DFT results

DFT-HSE06 gives MnO6SnZr (P42nm, #102) a computed band gap of 2.72 eV.
r²SCAN + spin-orbit coupling predicts that AgAtIn2Te3 (Cm, #8) has a valence spin splitting of 21 meV, a valence spin splitting coefficient α of 0.60 eV Å, a conduction spin splitting of 8 meV and a conduction spin splitting coefficient α of 0.56 eV Å.
DFT-r2SCAN gives Ca2LaRuO6 (Pc) a free path beyond which half of the heat is carried at 300 K by the Boltzmann equation in r2SCAN of 28.9 nm and a share of the heat-carrying phonons' scattering that is by four-phonon collisions at 300 K by the Boltzmann equation in r2SCAN of 13.2 %.
DFT-r2SCAN gives Ag4PdSc5 (P4/mmm, #123) an interband ε2 (3 eV) of 7.7 and an interband ε2 (5 eV) of 7.5.
DFT-r2SCAN predicts that a dilute Sb solute in Cu4Ge4Y3 (Immm, #71) (remark: it replaces Ge; with a chemical potential of -0.69 eV for the replaced atom) has a heat of solution from its element of -0.78 eV.
r²SCAN+rVV10 predicts that Bi2CaPbRb2 (Ibam, #72) has a field gradient Vzz (Rb) of 1.01 ×10²¹ V/m², a field gradient's asymmetry (Rb) of 0.74, a quadrupole coupling size (Rb) of 3.27 MHz, a highest NQR line (Rb) of 1.78 MHz, a field gradient Vzz (Ca) of -1.05 ×10²¹ V/m² and a field gradient's asymmetry (Ca) of 0.36.
DFT-r2SCAN gives Au3Ni2Zn4 (C2/m, #12) an absorption of a small sphere in water (400 to 700 nm) of 17 μm²/μm³ and an absorption of a small sphere in water (700 to 1350 nm) of 4.6 μm²/μm³.
r²SCAN with HSE06 band edges gives an oxygen monovacancy (V_O) in Mo2O11P2 (Pnma, #62) (on the 4c site with fractional coordinates (0.05, 0.25, 0.08)) (remark: further charges may be stable) a zero phonon line (electron capture at charge +2) of 2.29 eV, a relaxation energy (electron capture at charge +2) of 0.63 eV, a mean phonon energy (electron capture at charge +2) of 106 meV, a lower bound on the Huang Rhys factor (electron capture at charge +2) of 5.9 and an emission peak if radiative (electron capture at charge +2) of 1.66 eV.
DFT-r2SCAN predicts that Ba4N12Te (R-3, #148) has an electrons per atom (filled shells, Te 5p) of 5.3 and a band centre from the Fermi level (filled shells, Te 5p) of -2.35 eV.
r²SCAN+rVV10 predicts that Cu5Sn2Te7 (C2, #5) has an elastic constant (C46) of 0.1 GPa.
r²SCAN+rVV10 gives AlBiSe2 (C2/c, #15) an elastic constant (C44) of 33.3 GPa, an elastic constant (C55) of 8.9 GPa, an elastic constant (C66) of 6.5 GPa, an elastic constant (C15) of 21.5 GPa, an elastic constant (C25) of -6.5 GPa and an elastic constant (C35) of -6.0 GPa.
r²SCAN and r²SCAN+rVV10 gives Bi4S3Te3 (R3m, #160) a static dielectric constant of 65.6.
r²SCAN with HSE06 band edges predicts that Ba vacancy in BaZnPF (P4/nmm) (in the growth that favours it most) has a formation energy with Fermi level at valence band top (charge 0) of 3.30 eV, a formation energy with Fermi level at valence band top (charge -1) of 3.35 eV and a formation energy with Fermi level at valence band top (charge -2) of 3.54 eV.
DFT-r2SCAN predicts that BaBiNaTe3 (P21/m, #11) has a mean electron effective mass of 0.29 electron masses.
DFT-PBEsol predicts that Al3Cu3Ru (R3m, #160) (+2% [11-20] uniaxial strain) has a density of states within about 0.2 eV of the Fermi level of 0.536 states/eV per atom, an energy relative to the unstrained cell of 1.483 meV/atom and a uniaxial stress, positive in tension of 1.824 GPa.
r²SCAN+rVV10 gives the AuIn2(111)/PtSe2 monolayer junction a unrelaxed work of separation of 0.616 J/m², a spacing of 2.55 Å, a work function of the contact of 4.22 eV and a change of vacuum level on adding the sheet of 0.626 eV.
MPB, on r²SCAN with the gap of HSE06 predicts that InO6Sr2Ta (I4/m, #87) has a shortest wavelength at which a waveguide's dispersion is anomalous of 586 nm.
DFT-r2SCAN predicts that a (11-20)-oriented Au2GaScZn2 surface (P-3m1, #164) (slab thickness = 6.7 Å) has a surface energy of 1.04 J/m².
DFT-r2SCAN gives Li2Ac3Tl4 (C2/m) a nearest neighbours (Li–Tl) of 2.86 Å and a nearest neighbours (Ac–Tl) of 3.45 Å.
DFT-r2SCAN gives In5Mg2 (C2/c, #15) an interband ε2 (0.5 eV) of 247, an interband ε2 (0.75 eV) of 136, an interband ε2 (1 eV) of 81, an interband ε2 (1.25 eV) of 46, an interband ε2 (1.5 eV) of 28 and an interband ε2 (2 eV) of 12.
DFT-HSE06 predicts that Mo3Cu2 (I4/mmm) has a lowest optical phonon at the zone centre (negative if imaginary) of 129.1 cm⁻¹.
DFT-r2SCAN predicts that BaSrAu2 (P4/mmm) has a plasma frequency of 4.78 eV, a rms Fermi velocity of 6.19 ×10⁵ m/s, a resistivity times mean free path of 14.1 ×10⁻¹⁶ Ω m², a lowest plasma frequency of 4.71 eV, a highest plasma frequency of 4.92 eV and a resistivity times mean free path along best axis of 13.9 ×10⁻¹⁶ Ω m².
DFT-r2SCAN predicts that CuY3Zn3 (C2/m, #12) has a unscreened plasma energy of free electrons of 2.51 eV, a least unscreened plasma energy over polarisations of 1.97 eV, a lowest plasmon of 12.74 eV, a plasmonic quality −ε1/ε2 at 633 nm of 0.52, a sunlight absorbed by an opaque piece of 38 % and a daylight through a 10 nm film of 34 %.
r²SCAN+D4 predicts that D022 Pd3Ta has a lattice constant a of 3.886 Å and a lattice constant c of 7.989 Å. In experiments on Pd3Ta (I4/mmm), a = 3.88, c = 7.978 Å (D022).
r²SCAN+rVV10 predicts that Ba4TeSeI2 (P2/m) (at 300 K) (remark: metallic, and in good metals electrons carry most of the heat; the lattice part leaves out scattering by electrons, so may be too high) has a lattice thermal conductivity within one 100 nm grain (a) of 4.4 W/(m K), a lattice thermal conductivity within one 100 nm grain (b) of 4.6 W/(m K) and a lattice thermal conductivity within one 100 nm grain (c) of 4.0 W/(m K).
DFT-r2SCAN gives LiNaS4Y2 (Imma, #74) a field gradient Vzz (Na) of 0.043 ×10²¹ V/m², a field gradient's asymmetry (Na) of 0.28, a quadrupole coupling size (Na) of 0.109 MHz, a highest NQR line (Na) of 0.055 MHz, a field gradient Vzz (Li) of -0.008 ×10²¹ V/m² and a field gradient's asymmetry (Li) of 0.07.
DFT-r2SCAN predicts that AlCoCrIr (F-43m, #216) has a states at the Fermi level of 0.33 per eV per atom.
DFT-r2SCAN predicts that YFe4B2 (Cmmm) has a width of hyperbolic range of 0.00 eV and a mean interband ε2 from 800 to 2500 nm of 57.
r²SCAN + spin-orbit coupling gives Mo2SSe3 (P-6m2, #187) (remark: The undoped crystal's own electrons and holes change the coefficient by 10 μV/K or more up to 10¹⁹ per cm³ at 600 K and up to 10¹⁹ at 900 K, and the second set's often at heavier doping and lower temperature too. Those values, of which some even have their sign reversed, hang on the gap, and on giving electrons and holes the same relaxation time. r2SCAN usually makes a gap too narrow) a undoped Seebeck coefficient (300 K) of -207 μV/K, a undoped Seebeck coefficient (600 K) of -93 μV/K and a undoped Seebeck coefficient (900 K) of -41 μV/K.
DFT-PBEsol predicts that ClO8Pb2Se2V (P21, #4) has a formation energy of -1.39 eV per atom.
DFT-r2SCAN predicts that Ga6In2Zn (P2/m, #10) has an electrons per atom (filled shells, Ga 4s) of 1.2, a band centre from the Fermi level (filled shells, Ga 4s) of -5.61 eV, an electrons per atom (filled shells, Ga 4p) of 2.0 and a band centre from the Fermi level (filled shells, Ga 4p) of -3.94 eV.
DFT-r2SCAN predicts that AgAuCl5 (C2/m, #12) (remark: doubtful: the cells may differ in a second way, such as a distortion that only some of them made, so their differences needn't come from the stated change) has a density of 4.033 g/cm³.